crystal	symmetry	case	theory	remark	result
C12H9N2O5PV	P21/m	-	r2SCAN+rVV10	-	valence-band separation Ev1 − Ev2 within the VBM spin channel 1.43 eV
In2MoO4(TeO3)2	P21/c	native oxygen interstitial (O(i)), in the growth that favours it most	r2SCAN+rVV10 with HSE06 band edges	-	ΔEf(q = +2) with the Fermi energy at the VBM 0.41 eV; ΔEf(q = +1) with the Fermi energy at the VBM 2.08 eV; ΔEf(q = 0) with the Fermi energy at the VBM 2.94 eV; ΔEf(q = -1) with the Fermi energy at the VBM 5.36 eV; ΔEf(q = -2) with the Fermi energy at the VBM 7.29 eV
CaMg2S3	P-3m1	-	r²SCAN	without LO-TO splitting	highest-frequency Γ mode without LO–TO splitting 372 cm^-1
LiSc2TaO6	R3	-	r²SCAN	-	number of 3d electrons per scandium atom in filled states 1.2; Sc 3d-band center vs. VBM (occupied states) -2.28 eV; number of 5d electrons per tantalum atom in filled states 2.3; Ta 5d-band center vs. VBM (occupied states) -3.31 eV; number of 2p electrons per oxygen atom in filled states 5.0; O 2p-band center vs. VBM (occupied states) -1.75 eV
Mn4FeAl2O	P-3m1	-	r²SCAN	-	net spin moment 2.2 μB/atom
AgGaGeS4 (AGGS)	I-4	fluorine-on-sulfur substitution (F(S))	r2SCAN with HSE06 band edges	-	(1+/1−) charge transition level above the VBM 1.56 eV; (1+/1−) charge transition level below the CBM 1.51 eV
AgCo2Te4	Fd-3m	-	r²SCAN	-	Ag 4d contribution to N(EF) in states per eV per Ag atom 0.087; Co 3d contribution to N(EF) in states per eV per Co atom 0.33; Te 5s contribution to N(EF) in states per eV per Te atom 0.005; Te 5p contribution to N(EF) in states per eV per Te atom 0.38
BaNi2S4	P21/m	at 600 K	r²SCAN	-	phonon thermal conductivity 2.5 W/m·K; κ_lat without phonon-isotope scattering 2.5 W/m·K; κ_lat (grain size 100 nm) 1.9 W/m·K; thermal diffusivity of the lattice 1.2 mm²/s; CV per unit volume 1.97 MJ/(m³ K); specific-heat-weighted anharmonic phonon linewidth in percent of frequency 2.6
Ge2H6O2Te	Cmcm	-	HSE03	-	CBM effective mass 0.51 m₀
ZrCoP	P21/m	-	r²SCAN	-	number of 4d electrons per zirconium atom in filled states 3.3; occupied Zr 4d band centre relative to EF -3.25 eV; number of 3d electrons per cobalt atom in filled states 8.0; occupied Co 3d band centre relative to EF -1.98 eV; number of 3p electrons per phosphorus atom in filled states 3.7; occupied P 3p band centre relative to EF -5.09 eV
WCu2Ni	P4/mmm	on the lattice of WRu2Ni	GGA-PBEsol	-	softest optical mode frequency at q = 0 (negative if unstable) 90.80 cm^-1
C8H26Al2N4	P-1	-	r2SCAN+D3(BJ)-ATM	-	hole effective mass (harmonic mean over directions) 2.994 m₀